DFT results

[HSE] Ba2LaRuO6 (space group R-3), -1% uniaxial strain along [0001] (remark: not the ground state): mean transverse strain = 0.332 %
[HSE] ilmenite nickel(II) titanate (space group R-3), -2% uniaxial strain along [0001]: mean transverse strain = 0.458 %
[r²SCAN] Al5N2P2As (space group R3m), -1% uniaxial strain along [1-100]: mean transverse strain = 0.279 %
[HSE] Cd4HgSe2Te3 (space group R3m), +1.2% uniaxial strain along [11-20]: mean transverse strain = -0.400 %
[r²SCAN] hcp Ru (space group P63/mmc), +3% uniaxial strain along [11-20]: mean transverse strain = -0.686 %
[r²SCAN] InAlN2 (space group P3m1), -0.75% uniaxial strain along [0001]: mean transverse strain = 0.199 %
[r²SCAN+D3(BJ)] Hf2PtS5Se (space group P3m1), +2% uniaxial strain along [1-100]: mean transverse strain = -0.481 %